First-principles data

## SmOCl (P4/nmm), at a temperature of 300 K
r²SCAN results
median v_g of heat-carrying phonons along the κ_max direction: 2.1 km s⁻¹
median relaxation time of heat-carrying phonons along the highest-κ direction: 4.7 ps